First-principles data

When LaUAs2 (space group P4/mmm) is calculated with SevenNet-0 (machine-learned potential), the volume of the conventional unit cell (Z = 1) is 107.6 Å³ and the volume per atom is 26.90 Å³.
When Ti2Nb5Mo4 (space group I4/mmm, #139) is calculated with r2SCAN meta-GGA, the volume of the conventional unit cell (22 atoms) is 367.8 Å³.
When BaSrRu4Ge2AsP (space group Amm2) is calculated with r2SCAN+SOC, the volume of the conventional unit cell is 399.0 Å³, the number of formula units Z is 2 and the volume per atom is 19.95 Å³.
We ran DFT (PBEsol) on BiSbSeTe2 (space group Imm2, #44) and found that its volume of the conventional unit cell is 594.5 Å³, its number of formula units Z is 4 and its volume per atom is 29.73 Å³.
We ran PET-MAD-S 1.6 (machine-learned potential) on Co2AlBi (space group P21) and found that its volume of the conventional unit cell (8 atoms) is 117.7 Å³.
When TaRu16Si15 (space group P4/mmm, #123) is calculated with r2SCAN meta-GGA, the volume of the conventional unit cell is 402.9 Å³ and the number of formula units Z is 1.
When Zr3TaC4 (space group Cmmm) is calculated with BLYP, the volume of the conventional unit cell (Z = 2) is 207.5 Å³.
We ran DFT (PBE) on TaIr2B2 (space group Cc) and found that its volume of the conventional unit cell is 233.2 Å³, its number of formula units Z is 4 and its volume per atom is 11.66 Å³.
When CdAlSbTe (space group R3m, #160) is calculated with HSE06 hybrid DFT, the volume of the conventional unit cell (hexagonal axes, 12 atoms) is 383.6 Å³ and the volume per atom is 31.97 Å³.
When Rb3AgH4 (space group Imm2, #44) is calculated with HSE06 hybrid DFT, the volume of the conventional unit cell is 363.4 Å³ and the number of atoms in the cell is 16.
When InAl2As3 (space group P3m1, #156) is calculated with DFT-LDA, the volume of the conventional unit cell (6 atoms) is 143.3 Å³.
We ran r2SCAN meta-GGA on ThNi9Si4 (space group Ima2, #46) and found that its volume of the conventional unit cell (Z = 4) is 691.0 Å³.
When Ta5Rh (space group C2/m, #12) is calculated with PET-OMat-S (machine-learned potential), the volume of the conventional unit cell (12 atoms) is 209.9 Å³ and the volume per atom is 17.49 Å³.
We ran r2SCAN+U on BaTi6O12 (space group I4/m) and found that its volume of the conventional unit cell is 921.9 Å³ and its number of atoms in the cell is 76.
We ran r2SCAN+rVV10 on ZnBr3Cl (space group C2/c, #15) and found that its volume of the conventional unit cell is 2454 Å³, its number of formula units Z is 16 and its volume per atom is 30.68 Å³.
When MgLaAg2Zn2 (space group P-3m1, #164) is calculated with r2SCAN meta-GGA, the volume of the conventional unit cell is 125.5 Å³ and the number of atoms in the cell is 6.
We ran r2SCAN meta-GGA on Zn2BeN2 (space group P6_3/mmc, #194) and found that its volume of the conventional unit cell (Z = 2) is 99.80 Å³.
When GaBNAs (space group P-6m2, #187) is calculated with PBEsol+D3(BJ) (remark: doubtful: it relaxed to a cell whose proportions differ from the given one's by over 8%), the volume of the conventional unit cell is 65.13 Å³ and the number of atoms in the cell is 4.
When Hg5S2Se2Te (space group R3m) is calculated with TM, the volume of the conventional unit cell (hexagonal axes) is 868.4 Å³ and the number of atoms in the cell is 30.
We ran HSE06+D3 on CaMgBiBr (space group R-3m) and found that its volume of the conventional unit cell (hexagonal axes, Z = 6) is 742.8 Å³ and its volume per atom is 30.95 Å³.
We ran HSE06 hybrid DFT on Pb4Sn2S3Se3 (space group Cm, #8) and found that its volume of the conventional unit cell is 666.7 Å³ and its number of atoms in the cell is 24.
When fluorite-type strontium difluoride is calculated with LAK, the volume of the conventional unit cell (12 atoms) is 196.6 Å³.
We ran MACE-MPA-0 (machine-learned potential) on Ba2Te3 (space group I41md) and found that its volume of the conventional unit cell (20 atoms) is 806.2 Å³.
We ran r2SCAN meta-GGA on Th2C3 (space group I-43d) and found that its volume of the conventional unit cell (40 atoms) is 629.2 Å³ and its volume per atom is 15.73 Å³.
When BaGdCuTe3 (space group Cmcm, #63) is calculated with r2SCAN+rVV10, the volume of the conventional unit cell is 748.8 Å³ and the number of atoms in the cell is 24.
We ran r2SCAN+U on Zn2VWO6 (space group P2_1/c, #14) and found that its volume of the conventional unit cell is 206.4 Å³ and its number of formula units Z is 2.
We ran r2SCAN meta-GGA on Y3Pd2Ga9 (space group Immm) and found that its volume of the conventional unit cell (Z = 2) is 503.2 Å³.
When KP3 (space group I4/mcm, #140) is calculated with r2SCAN+D3(BJ)-ATM, the volume of the conventional unit cell (Z = 4) is 474.9 Å³ and the volume per atom is 29.68 Å³.
When C12H4I4Se2S4 (space group P-1) is calculated with DFT-LDA, the volume of the conventional unit cell is 411.7 Å³ and the number of formula units Z is 1.
We ran CAM-B3LYP on CsRb2PF6 (space group R3, #146) and found that its volume of the conventional unit cell (hexagonal axes, 30 atoms) is 656.0 Å³ and its volume per atom is 21.87 Å³.
We ran DFT (PBE) on HgSn2 (space group Fm-3m) and found that its volume of the conventional unit cell (12 atoms) is 365.5 Å³ and its volume per atom is 30.45 Å³.
We ran r2SCAN+U on Ra2NiPoO6 (space group R-3m, #166) and found that its volume of the conventional unit cell (hexagonal axes) is 925.2 Å³ and its number of formula units Z is 6.